DFT results

| Crystal | Space group | Method | Result |
|---|---|---|---|
| La2NbO5 | P4mm | r2SCAN meta-GGA | net magnetic moment 0.00 μB/formula unit |
| hexagonal CoO | - | r²SCAN+U | total magnetic moment 0.00 μB per formula unit |